DFT results

ordered Mg₀.₅Cd₀.₅S (space group No. 115) / HSE / computed smallest direct gap: 3.142 eV / Voigt–Reuss–Hill shear modulus: 19.79 GPa / modulus of elasticity (Hill average): 53.42 GPa / elastic stiffness coefficient c11: 92.91 GPa / elastic stiffness coefficient c12: 34.45 GPa / elastic stiffness coefficient c13: 51.72 GPa
Li₂Ge₂Te₃ (space group No. 12) / HSE / computed smallest direct gap: 1.212 eV / median energy of optical excitations: 2.700 eV
ordered BeSiP₁.₅As₀.₅ (space group No. 5) / HSE / computed smallest direct gap: 1.791 eV / orientationally averaged effective hole mass (harmonic average): 0.281 m_e
LiH (lithium hydride) (space group No. 160), (0001) biaxial strain, ε = -3% / TPSSh / computed smallest direct gap: 4.360 eV / energy relative to the unstrained structure: 9.766 meV atom⁻¹ / mean biaxial stress (tension positive): -4.427 GPa
LiCoCl₃ (space group No. 36), ↑↓↑↓ spin stacking of (001) planes / HSE06+D3(BJ) / computed smallest direct gap: 4.201 eV / highest spin magnetic moment among all atomic sites: 2.645 Bohr magnetons
MgCdSSe (space group P3m1), +3% biaxial strain in the (0001) plane / HSE / computed smallest direct gap: 2.315 eV
Sr₂ZnNAs (space group No. 11), (100) slab, slab thickness = 13.0 Å / HSE / computed smallest direct gap: 1.030 eV
AgCu₂SbTe₄ (space group No. 121), (110) biaxial strain, ε = +1.5% / HSE (remark: doubtful) / computed smallest direct gap: 0.240 eV
AlNbO₄ (aluminum niobate) (space group No. 13), (100) biaxial strain, ε = -1% / SCAN0 / computed smallest direct gap: 6.024 eV
Cs₂SrCdBr₆ (space group No. 225) / HSE / computed smallest direct gap: 4.256 eV
ordered MgSn₀.₅Ge₀.₅N₂ (space group No. 82) / HSE / computed smallest direct gap: 3.005 eV / orientationally averaged effective hole mass (harmonic average): 0.542 m_e / Voigt–Reuss–Hill shear modulus: 77.33 GPa / modulus of elasticity (Hill average): 198.1 GPa / elastic stiffness coefficient c11: 215.4 GPa / elastic stiffness coefficient c12: 107.9 GPa
B₂NP (space group No. 156), (112̄0) biaxial strain, ε = +3% / LC-ωPBE / computed smallest direct gap: 6.401 eV